Computed values

When RbLiTeBr₄Cl₂ (C2, no. 5) (lattice fixed to that of CsLiTeBr₄Cl₂) is calculated with MACE-MPA-0+D3(BJ) (machine-learned potential), the bulk modulus is 8 GPa.